## K2Cu2NpTe4 (space group C2/m)
r²SCAN+rVV10 results
volume of the unit cell (Z = 2): 533.3 Å³
volume per atom: 29.63 Å³

## Cd₃MgS₃Te (space group No. 160)
PBEsol results
volume of the unit cell (hexagonal axes): 632.4 Å³
number of atoms in the cell: 24
volume per atom: 26.35 Å³

## Y₂Au₄ZnSi₃ (space group No. 115)
r2SCAN results
volume of the unit cell: 185.7 Å³
number of atoms in the cell: 10

## Y3Ge2 (space group P4/mbm)
r2SCAN results
volume of the unit cell (Z = 2): 244.9 Å³

## MgSnTeO₆ (space group No. 163)
r2SCAN results
volume of the unit cell (Z = 2): 210.8 Å³

## BaTlSiH (space group No. 156)
PBEsol results
volume of the unit cell (4 atoms): 92.60 Å³

## Nb₁₀FeCo (space group No. 139)
HSE06 results
volume of the unit cell: 407.9 Å³
number of atoms in the cell: 24
volume per atom: 16.99 Å³

## Sr₂PtGa (space group No. 38)
vdW-DF-cx results
volume of the unit cell: 223.9 Å³
number of formula units Z: 2

## MgAlScCd (space group No. 139)
r2SCAN results
volume of the unit cell (16 atoms): 322.0 Å³
volume per atom: 20.13 Å³

## Cs₂Cu₆S₂TeSe (space group No. 8)
PBEsol results
volume of the unit cell: 685.4 Å³
number of atoms in the cell: 24

## MgYAu2Cd2 (space group P-3m1)
HSE06 results
volume of the unit cell: 128.4 Å³
number of formula units Z: 1
volume per atom: 21.40 Å³

## Ba₆Ga₂TeO₁₂ (space group No. 12)
r²SCAN+rVV10 results
volume of the unit cell (Z = 2): 652.7 Å³

## MgIn₂Ga₂ (space group No. 127)
r2SCAN results
volume of the unit cell (Z = 2): 219.9 Å³

## rock-salt SnSb (space group Fm-3m)
MS2 results
volume of the unit cell (Z = 4): 223.9 Å³

## V₂SnWS₈ (space group No. 25)
HSE06+D3(BJ) results
volume of the unit cell: 212.8 Å³
number of formula units Z: 1

## YAgTe₂ (space group No. 164)
AM05+U results
volume of the unit cell: 109.7 Å³
number of formula units Z: 1

## NiI₃ (space group No. 148)
r²SCAN+rVV10 results
volume of the unit cell (hexagonal axes): 757.8 Å³
number of formula units Z: 6

## Lu8CNO6 (space group Fm-3m)
PBEsol results
volume of the unit cell (Z = 4): 818.4 Å³

## AlGaO₃ (space group No. 169)
MACE-MPA-0 (machine-learned potential) results
volume of the unit cell (Z = 6): 399.2 Å³

## VCrPt₂ (space group No. 123)
r2SCAN results
volume of the unit cell (Z = 1): 57.16 Å³
volume per atom: 14.29 Å³

## RbKBr₂ (space group No. 225)
r2SCAN results
volume of the unit cell: 534.6 Å³
number of formula units Z: 4

## Sr₃TbRhO₆ (space group No. 167)
r2SCAN results
volume of the unit cell (hexagonal axes, Z = 6): 941.2 Å³
volume per atom: 14.26 Å³

## Mg₂Al₂S₅ (space group No. 164)
r²SCAN+rVV10 results
volume of the unit cell: 178.7 Å³
number of atoms in the cell: 9
volume per atom: 19.85 Å³

## RbICl₂ (space group No. 194)
optB88-vdW results
volume of the unit cell: 366.5 Å³
number of formula units Z: 2

## SnSi2 (space group I4/mmm)
PBEsol results
volume of the unit cell (Z = 2): 112.2 Å³

## GaAl₃As₂PSb (space group No. 6)
M06-SX results
volume of the unit cell: 187.4 Å³
number of formula units Z: 1
volume per atom: 23.43 Å³

## Cu₂SiSe₃ (space group No. 9)
PBEsol results
volume of the unit cell (Z = 4): 485.5 Å³

## Gd2O3 (space group Ia-3)
r2SCAN results
volume of the unit cell (80 atoms): 1260 Å³
volume per atom: 15.75 Å³

## Ba2CuScO4 (space group P4/mmm)
r2SCAN results
volume of the unit cell: 135.8 Å³
number of formula units Z: 1

## Ti₃Co₂Au₃ (space group No. 189)
EAM (force field) results
volume of the unit cell: 129.9 Å³
number of atoms in the cell: 8

## Ga₃P₂As (space group No. 156)
PBEsol results
volume of the unit cell (Z = 1): 125.5 Å³

## PbO (space group P4/nmm)
HSE06 results
volume of the unit cell (Z = 2): 89.12 Å³